{"compound": "Ge(110)–ZrPt₃ interface", "method": "r2SCAN", "interface energy [J/m²]": 0.61}
{"compound": "Ca4Cu3Ag", "space_group": "Pmm2", "method": "r2SCAN", "elastic constant (C44) [GPa]": 24.2, "elastic constant (C55) [GPa]": 23.3, "elastic constant (C66) [GPa]": 21.6}